Simulation summary

Task: estimate the r2SCAN result for PdPt₄InGe (P4/mmm, no. 123).
Answer: unscreened plasma energy of free electrons 5.04 eV, least unscreened plasma energy over polarisations 4.70 eV, lowest plasmon 20.71 eV, plasmonic quality −ε1/ε2 at 633 nm 0.17, sunlight absorbed by an opaque piece 36 % and daylight through a 10 nm film 19 %

Task: estimate the rVV10 result for InAlPAs (Pmm2) (+1% biaxial strain in the (001) plane).
Answer: energy relative to the unstrained cell 1.381 meV/atom and mean in-plane stress, positive in tension 0.897 GPa

Q: What does r2SCAN with HSE06 band edges give for a vanadium atom occupying a zinc lattice site in wurtzite ZnO (P6₃mc, no. 186) (remark: further charges may be stable)?
A: The unpaired electrons (charge +3) is 0.00, the unpaired electrons (charge +2) is 1 and the unpaired electrons (charge +1) is 2.

Q: What does HSE06 with spin–orbit coupling give for electrons in Zn3(AsO4)2·8H2O (C2/m)?
A: The Seebeck coefficient at 600 K (doping 1e+18 per cm³) is -477 μV/K, the Seebeck coefficient at 600 K (doping 1e+19 per cm³) is -282 μV/K and the Seebeck coefficient at 600 K (doping 1e+20 per cm³) is -112 μV/K.